[PBEsol] K2Mn3S4 (space group C222, No. 21): unit cell volume (Z = 2) = 376.7 Å³
[r²SCAN] MgAg5Zn2Ga (space group Cmc21, No. 36): unit cell volume = 609.5 Å³, number of formula units Z = 4, volume per atom = 16.93 Å³
[PBE] Na2CoSnO4 (space group C2/m, No. 12): unit cell volume = 188.9 Å³, number of atoms in the cell = 16, volume per atom = 11.80 Å³
[r²SCAN] ScSi3N5 (space group Pna21, No. 33): unit cell volume = 398.9 Å³, number of atoms in the cell = 36
[PET-MAD-S 1.6 (machine-learned potential)] Ca2LaZn3 (space group P4/mmm, No. 123): unit cell volume = 150.5 Å³, number of formula units Z = 1, volume per atom = 25.08 Å³
[PBE] bütschliite K2CaC2O6: unit cell volume (hexagonal axes) = 476.8 Å³, number of atoms in the cell = 33
[r²SCAN] Ba2SrIn2P4 (space group C2/m, No. 12): unit cell volume = 510.8 Å³, number of atoms in the cell = 18
[HSE06] L12 YPd3: unit cell volume (4 atoms) = 68.72 Å³
[MACE-MPA-0 (machine-learned potential)] RuCoNi (space group P3m1): unit cell volume (3 atoms) = 36.58 Å³, volume per atom = 12.19 Å³
[r2SCAN+U] Sr2MnNbO6 (space group I4/m, No. 87): unit cell volume = 250.0 Å³, number of atoms in the cell = 20
[PBEsol] CaCdO2 (space group P4/mmm, No. 123): unit cell volume = 57.19 Å³, number of atoms in the cell = 4
[r2SCAN-L] Cd2AsI (space group I-42d, No. 122): unit cell volume (Z = 4) = 549.5 Å³
[SevenNet-l3i5+D3(BJ) (machine-learned potential)] SiH (space group R-3m, No. 166): unit cell volume (hexagonal axes, 12 atoms) = 171.7 Å³, volume per atom = 14.31 Å³
[r²SCAN] CoNi2Al2 (space group R-3m, No. 166): unit cell volume (hexagonal axes) = 177.5 Å³, number of formula units Z = 3
[PET-OMat-S (machine-learned potential)] ZrTi5N6 (space group C2/m, No. 12): unit cell volume = 241.5 Å³, number of atoms in the cell = 24
[r2SCAN+rVV10] Cu2Al2Si5Se8S2 (space group C2, No. 5): unit cell volume (Z = 2) = 902.9 Å³
[r2SCAN+rVV10] SrCuPF (space group P4/mmm, No. 123): unit cell volume = 265.1 Å³, number of formula units Z = 4
[PBE] Ru3CoSi6 (space group P-4c2, No. 116): unit cell volume (Z = 2) = 272.4 Å³
[PET-OMat-S (machine-learned potential)] V2NiPt3Si6 (space group Fmm2, No. 42): unit cell volume = 750.8 Å³, number of formula units Z = 4
[PBE+U] Li2MoFe3O8 (space group Cmc21): unit cell volume (56 atoms) = 599.2 Å³, volume per atom = 10.70 Å³
[HSE06] Y2AgAuTe (space group P-6m2, No. 187): unit cell volume = 133.3 Å³, number of formula units Z = 1, volume per atom = 26.65 Å³
[r²SCAN] Sr2Pt3AuPb4 (space group P-4m2, No. 115): unit cell volume (10 atoms) = 258.3 Å³
[r²SCAN] Ta3Ti2N5 (space group P-6m2, No. 187) (remark: doubtful): unit cell volume (Z = 1) = 104.1 Å³, volume per atom = 10.41 Å³
[EAM (force field)] CoNiCu6 (space group P4/mmm, No. 123): unit cell volume = 93.01 Å³, number of atoms in the cell = 8, volume per atom = 11.63 Å³
[PBEsol] MoHf2C3 (space group P3m1, No. 156): unit cell volume = 86.57 Å³, number of formula units Z = 1
[r²SCAN] Rh2CuAl (space group P4/mmm, No. 123): unit cell volume (4 atoms) = 51.69 Å³
[PBE] VAl3O6 (space group R3, No. 146): unit cell volume (hexagonal axes, 30 atoms) = 275.2 Å³
[PBE] Ga6As2PSb3 (space group P31m, No. 157): unit cell volume (Z = 1) = 315.5 Å³
[LDA] Ag2PtF6 (space group P-3m1, No. 164): unit cell volume = 105.5 Å³, number of formula units Z = 1
[PBE] PbGeMoO6 (space group P312, No. 149): unit cell volume (Z = 1) = 124.7 Å³
[PBEsol] NiAg4Cu2 (space group I4/mmm, No. 139): unit cell volume (14 atoms) = 214.9 Å³
[r²SCAN] yttrium oxysulphide (space group Immm, No. 71): unit cell volume = 193.5 Å³, number of atoms in the cell = 10, volume per atom = 19.35 Å³